First-principles data

As$_{4}$B$_{3}$In in P$\bar{4}$3m, #215 by r2SCAN => unit cell volume 137.2 Å³, number of atoms in the cell 8
MgO in P4$_{2}$/mnm, #136 by r2SCAN => volume of the conventional unit cell (Z = 4) 98.72 Å³
AsCaSc in P4/nmm, #129 by r2SCAN => unit cell volume 140.2 Å³, number of atoms in the cell 6, volume per atom 23.36 Å³
Cu$_{3}$Ni$_{3}$Sn$_{2}$ in Pmm2, #25 by PBE => unit cell volume (Z = 1) 109.6 Å³
Ca$_{2}$MgSr$_{6}$ in P4$_{2}$/mnm, #136 by r2SCAN => unit cell volume (Z = 2) 882.0 Å³, volume per atom 49.00 Å³
AgAuTe$_{4}$ in P2/c, #13 by PBEsol => volume of the unit cell 322.7 Å³, number of formula units Z 2
Ge$_{2}$Ir$_{2}$Nd in P4/nmm, #129 by r2SCAN (remark: doubtful: the cell isn't fully relaxed) => unit cell volume (Z = 2) 183.1 Å³, volume per atom 18.31 Å³
FeGeLiNi in F$\bar{4}$3m, #216 by r2SCAN => cell volume (16 atoms) 190.4 Å³